First-principles data

According to r2SCAN, Pd6PtAu [C2/m, monoclinic] has a magnetic moment of 0.32 μB/atom.